First-principles data

Compound; Symmetry; Functional; Result
perovskite rubidium manganese fluoride; Pm3̄m, #221; B3LYP; computed band-gap energy 5.55 eV
tetragonal Zr₂Hf₄TaMoGe₄; I4mm, #107; PBEsol; B_0 145 GPa